Computed values

Formula & Symmetry & System & Method & Remark & E$_f$ [eV/atom] & measured \\
\hline
titanium chromium boride Ti$_3$CrB$_4$ & Pm & - & r²SCAN & - & -0.80 & - \\
barium mercury neptunium bromide BaHgNpBr$_6$ & P312 & - & r2SCAN+rVV10 & - & -1.64 & - \\
Cd2MgZn3Te6 & P1 & - & LDA & doubtful: it includes the strain energy of another functional's geometry & -0.46 & - \\
auric chloride (AuCl$_3$) & P2$_1$/c & - & LAK & - & -0.52 & formation enthalpy = -117.6 kJ/mol, or -0.3047 eV/atom (298.15 K) \\
Y-Cu-In compound Y$_3$Cu$_2$In$_3$ & P$\bar{6}$2m & - & r²SCAN & - & -0.48 & - \\
C15 ScAl$_2$ & Fd$\bar{3}$m & - & r²SCAN & - & -0.53 & formation enthalpy = -141.6 kJ/mol (reaction calorimetry) \\
titanium platinum silicide TiPtSi & Pnma & spin polarisation off & HSE06 & - & -1.12 & - \\
GaSnO(BO$_3$) & Pnma & - & r²SCAN & - & -2.09 & - \\
cubic trihafnium tetranitride & - & - & HSEsol & - & -1.80 & - \\
sodium tin selenide Na$_2$Sn$_2$Se$_3$ & I2$_1$3 & - & r2SCANh & - & -0.80 & - \\
magnesium tin telluride MgSn$_4$Te$_5$ & I4/m & - & LAK & - & -0.27 & - \\
LuIn$_2$Te$_2$S$_2$ & Cm & - & r²SCAN & - & -0.96 & - \\
Sc5Ge2Sb2 & Cmce & - & r²SCAN & - & -1.03 & - \\
NiP$_2$Se$_7$ & C2/m & - & r2SCAN+rVV10 & - & -0.13 & - \\
CuGa$_x$Fe$_{1-x}$S$_2$ (x = 0.25) & I$\bar{4}$2d & random mixed crystal & r²SCAN & - & -0.58 & - \\
V5CrFe2 & I4/mmm & - & r²SCAN & - & -0.08 & - \\